## rhombohedral ScWN₃ in R3c, rhombohedral, Mgᵢ
r²SCAN results
binding energy of a single interstitial Mg atom: -0.47 eV
voltage for inserting one magnesium atom: -0.24 V
ΔV on adding one Mg atom: 14.3 Å3
change in total magnetization of the cell upon insertion of one Mg atom: 0.00 Bohr magnetons

## double perovskite Ca₃TeO₆(001), O termination above O and CaTe, from the bulk band edges
r²SCAN results
surface electron affinity (EA): 1.90 eV

## trigonal MgZn₂F₆ in P-31m, trigonal, electron carriers
HSE06+SOC results
900 K Seebeck coefficient when doped to 1e+18 carriers per cubic centimeter: -547 μV/K
900 K Seebeck coefficient when doped to 1e+19 carriers per cubic centimeter: -351 μV/K
900 K Seebeck coefficient when doped to 1e+20 carriers per cubic centimeter: -166 μV/K

## orthorhombic C₂H₃N₃O₅SZn₂ in Pnma, orthorhombic
r2SCAN+rVV10 results
number of electrons in occupied 3d states per Zn atom: 9.9
centroid of the occupied Zn 3d PDOS (E_VBM = 0): -4.40 eV
number of electrons in occupied 2p states per C atom: 2.5
centroid of the occupied C 2p PDOS (E_VBM = 0): -5.29 eV
number of electrons in occupied 2p states per O atom: 5.0
centroid of the occupied O 2p PDOS (E_VBM = 0): -3.42 eV

## β-K2Te2 in P63/mmc, holes
HSE06+SOC results
300 K Seebeck coefficient when doped to 1e+18 carriers per cubic centimeter: 436 μV/K
300 K Seebeck coefficient when doped to 1e+19 carriers per cubic centimeter: 244 μV/K
300 K Seebeck coefficient when doped to 1e+20 carriers per cubic centimeter: 90 μV/K

## orthorhombic FeNiSi in Pnma, orthorhombic
r²SCAN results
volume: 11.1 Å³ per atom

## monoclinic Pd₅Sn in C2/m, monoclinic, +1.5% equibiaxial strain in (010)
OFR2 results
theoretical VBM–CBM gap: 0.00 eV

## monoclinic Y₃Se₄(201) in C2/m, monoclinic, Se termination above Y
r2SCAN+rVV10 results
E_surf: 0.66 J m-2